Simulation summary

r2SCAN-L gives Ru2Al3 in I4/mmm a conventional cell volume of 135.8 Å³ and a number of atoms in the cell of 10.

MACE-MPA-0+D3(BJ) (machine-learned potential) gives SrMgC2O6 in R-3 a conventional cell volume (hexagonal axes) of 348.0 Å³, a number of atoms in the cell of 30 and a volume per atom of 11.60 Å³.